Calculated properties

MgZnSe2 (space group P-4m2) | DFT (r2SCAN) | mass density: 4.21 g/cc | decomposition energy ΔE_d (compound minus competing phases): 18 meV atom⁻¹ | atomisation energy per atom: 3.20 eV/atom
Nb-Ga compound Nb5Ga13 (space group Cmmm, #65) | DFT (r2SCAN) | mass density: 7.96 g/cc | decomposition energy ΔE_d (compound minus competing phases): -6 meV atom⁻¹ | atomisation energy per atom: 4.19 eV/atom | density of states at the Fermi level: 0.29 per eV per atom
MgSi2C2 (space group R-3m, #166) | DFT (r2SCAN) | mass density: 3.08 g/cc | decomposition energy ΔE_d (compound minus competing phases): 91 meV atom⁻¹ | atomisation energy per atom: 5.40 eV/atom
Sr2NiGa5Si (strontium nickel gallium silicide) (space group Pmmm, #47) | DFT (r2SCAN) | mass density: 5.63 g/cc | decomposition energy ΔE_d (compound minus competing phases): 42 meV atom⁻¹ | atomisation energy per atom: 3.51 eV/atom | density of states at the Fermi level: 0.35 per eV per atom
melt-quenched amorphous Zr-Al-Hf-O-N (cation ratio Zr:Al:Hf = 48:31:21, N/(N+O) = 0.29) | r²SCAN+rVV10 (remark: a learned potential made the glass) | ρ: 5.99 g/cc
Mg3Se2S (space group Cc) | DFT (r2SCAN) | mass density: 2.92 g/cc | decomposition energy ΔE_d (compound minus competing phases): 17 meV atom⁻¹ | atomisation energy per atom: 3.71 eV/atom
In2Ge3N4 (space group R-3m, #166) | DFT (r2SCAN) | mass density: 6.32 g/cc | decomposition energy ΔE_d (compound minus competing phases): 251 meV atom⁻¹ | atomisation energy per atom: 3.83 eV/atom | density of states at the Fermi level: 0.13 per eV per atom
NiV5S8 (space group F-43m) | DFT (r2SCAN) | mass density: 3.89 g/cc
Mo3MnSn2C2 (molybdenum manganese tin carbide) (space group P3m1, #156) | DFT (PBEsol) | mass density: 9.081 g/cc | avg. NN distance r_NN: 2.261 angstrom | cell length a: 3.124 angstrom | unit cell dimension c: 13.07 angstrom | average bond length from Sn to its 12 closest atoms: 2.994 angstrom
Ga7As2Sb5 (space group R3m, #160) | DFT (r2SCAN) | mass density: 5.455 g/cc | avg. NN distance r_NN: 2.566 angstrom | cell length a: 4.250 angstrom | unit cell dimension c: 72.77 angstrom | average Ga-site bond length (4 nearest neighbors): 2.602 angstrom
SrCo2O4 (strontium cobalt oxide) (space group P2_1/m, #11) | r²SCAN+U | mass density: 5.79 g/cc
In3Hf6N4 (indium hafnium nitride) (space group P-6m2, #187) | DFT (r2SCAN) | mass density: 11.81 g/cc | decomposition energy ΔE_d (compound minus competing phases): 145 meV atom⁻¹ | atomisation energy per atom: 6.12 eV/atom | density of states at the Fermi level: 0.34 per eV per atom
melt-quenched amorphous Ge–As–Se (5 at.% Ge, 23 at.% As and 72 at.% Se) | r²SCAN+rVV10 (remark: a learned potential made the glass) | ρ: 4.33 g/cc
HfSnO3 (hafnium tin oxide) (space group R-3, #148) | r²SCAN+rVV10 | mass density: 6.74 g/cc | decomposition energy ΔE_d (compound minus competing phases): 149 meV atom⁻¹ | atomisation energy per atom: 6.50 eV/atom
Sc7Hg4B12 (scandium mercury boride) (space group P-6m2, #187) | DFT (r2SCAN) | mass density: 6.93 g/cc | atomisation energy per atom: 5.27 eV/atom | density of states at the Fermi level: 0.355 per eV per atom
melt-quenched amorphous Sn0.55Ga0.35Zn0.1Ox | r²SCAN+rVV10 (remark: a learned potential made the glass) | ρ: 6.182 g/cc | Young's modulus E: 132.836 GPa | mean cation coordination number: 5.317 | average bond length: 2.009 angstrom | energy of formation from the elements: -1.816 eV/atom